DFT results

CuTb3GeSe7 (P6_3)
functional: r2SCAN meta-GGA
average net Bader charge per Tb atom: 1.90 e
average net Bader charge per Cu atom: 0.27 e
average net Bader charge per Ge atom: 1.03 e
average net Bader charge per Se atom: -1.00 e

VK2S2F (P-3m1)
functional: r2SCAN meta-GGA
heat of formation: -1.86 eV atom⁻¹

ordered ZnTe0.5Se0.5 (P-4m2), mobile holes (h⁺)
functional: PBEsol on HSE06 bands + SOC
drift mobility along the a axis at 300 K: 200 cm²/Vs
drift mobility μc along c at T = 300 K: 120 cm²/Vs

ordered CaMg0.5Zn1.5Au2 (P-4m2)
functional: r2SCAN meta-GGA
DOS at the Fermi level (SOC included): 0.37 per eV per atom

Al3CuIr2Sc3 (P-62m)
functional: r2SCAN meta-GGA
C_abs/V of a small sphere in water (400–700 nm): 15 μm²/μm³
C_abs/V of a small sphere in water (700–1350 nm): 5.3 μm²/μm³

AlMn2YC (Cmcm)
functional: r2SCAN meta-GGA
plasma energy: 1.99 eV
square root of the mean-square Fermi velocity: 2.71 ×10⁵ m/s
resistivity–mean free path product (ρλ): 36.4 ×10⁻¹⁶ Ω m²
smallest intraband plasma frequency: 1.39 eV
ħω_p (max): 2.40 eV
ρλ product along the best axis: 24.9 ×10⁻¹⁶ Ω m²

Ca2PuRuO6 (P21/c)
functional: r2SCAN+U
μ_0M_s: 0.18 T

C14 Be2Mo (P63/mmc)
functional: PET-OMAD-S (machine-learned potential)
volume per atom: 10.2 Å^3/atom

CaTiSnP3O12 (R3c)
functional: r2SCAN+U
μ_0M_s: 0.049 T

Pt3Cr (I4/mmm), spins parallel
functional: AM05
density of states within about 0.4 eV of the Fermi energy: 1.109 states/eV per atom
degree of spin polarisation around EF: 43.94 %
highest spin moment of any atom: 2.195 μ_B
observed: Pt3Cr (Pm-3m): ordered moment 2.22 μB (for Cr, 300 K, ordered alloy)

TiPdGe (P63mc)
functional: HSE06 hybrid DFT
calculated energy band gap: 0.00 eV

MgZr2O5 (Cmcm)
functional: r2SCAN meta-GGA
vibrational Helmholtz free energy at 50 K: 68 meV atom⁻¹
vibrational Helmholtz free energy at 100 K: 67 meV atom⁻¹
vibrational Helmholtz free energy at 200 K: 59 meV atom⁻¹
vibrational Helmholtz free energy at 298 K: 44 meV atom⁻¹
vibrational Helmholtz free energy at 600 K: -37 meV atom⁻¹
vibrational Helmholtz free energy at 1000 K: -201 meV atom⁻¹

LuTa7O19 (P-6c2)
functional: HSE06 hybrid DFT
optical permittivity ε_opt: 4.68
refractive index (RI): 2.16
birefringence Δn: 0.049
normal-incidence reflectance below the band gap: 0.135
αe: 43.5 Å³ per formula unit

CoPd3 (P6_3/mmc), +1.5% biaxial strain in the (0001) plane, other dimensions held
functional: DFT-LDA
magnetization M: 0.78 μB/atom
observed: unstrained CoPd3 (phase not stated): saturation moment per atom 0.84 μB

bixbyite In2O3 (Ia-3), F incorporated on the O sublattice next to Mo incorporated on the In sublattice (FO–MoIn)
functional: r2SCAN meta-GGA
relative energy of the most stable configuration found at 3.83 Å separation (q = +4, closest pair set to zero): -0.17 eV
relative energy of the most stable configuration found at 4.03 Å separation (q = +4, closest pair set to zero): -0.26 eV
relative energy of the most stable configuration found at 4.28 Å separation (q = +4, closest pair set to zero): -0.31 eV
relative energy of the most stable configuration found at 4.3 Å separation (q = +4, closest pair set to zero): -0.33 eV
relative energy of the most stable configuration found at 4.31 Å separation (q = +4, closest pair set to zero): -0.24 eV
relative energy of the most stable configuration found at 4.34 Å separation (q = +4, closest pair set to zero): -0.16 eV

Ga2ZnY3 (P-3m1)
functional: DFT-LDA
calculated energy band gap: 0.00 eV

wurtzite GaN, mobile holes (h⁺)
functional: HSE06 + SOC
S at carrier concentration 1e+18 cm⁻³ and T = 300 K: 615 uV/K
S at carrier concentration 1e+19 cm⁻³ and T = 300 K: 418 uV/K
S at carrier concentration 1e+20 cm⁻³ and T = 300 K: 229 uV/K
S at carrier concentration 1e+21 cm⁻³ and T = 300 K: 78 uV/K

Na3Mn2UTe6 (C2/m)
functional: r2SCAN+rVV10
heat of formation: -0.88 eV atom⁻¹

InSbSe (Cm)
functional: r2SCAN meta-GGA
remark: signs depend on the cell's orientation
SHG coefficient d33: 115 pm/V
SHG coefficient d31: 54.6 pm/V
SHG coefficient d11: 50.3 pm/V
SHG coefficient d13: -22.0 pm/V
SHG coefficient d32: 11.9 pm/V
SHG coefficient d12: -0.47 pm/V

Mg2GeSe4 (Pnma), at 300 K
functional: r2SCAN meta-GGA
upper cut-off frequency enclosing 50% of the integrated spectral thermal conductivity κ(ω) for 100 nm grains: 48 1/cm
upper cut-off frequency enclosing 90% of the integrated spectral thermal conductivity κ(ω) for 100 nm grains: 106 1/cm

InKCs2Br4 (P2/m), at 1.5 GPa
functional: r2SCAN meta-GGA
lowest zone-center optical phonon frequency (negative if imaginary): 13.99 1/cm
⟨ε∞⟩: 3.132
directionally averaged long-wavelength refractive index: 1.770

C15H18N2O2S (P-1)
functional: r2SCAN+rVV10
average electron effective mass: 21.00 m0

La2OTe2 (Ibam), electrons
functional: HSE06 + SOC
S at carrier concentration 1e+18 cm⁻³ and T = 600 K: -453 uV/K
S at carrier concentration 1e+19 cm⁻³ and T = 600 K: -265 uV/K
S at carrier concentration 1e+20 cm⁻³ and T = 600 K: -102 uV/K

MgHgO2 (R-3m)
functional: r2SCAN+D3(BJ)
lowest zone-center optical phonon frequency (negative if imaginary): 134.3 1/cm
⟨ε∞⟩: 4.893
directionally averaged long-wavelength refractive index: 2.212
birefringence Δn (ne − no): 0.249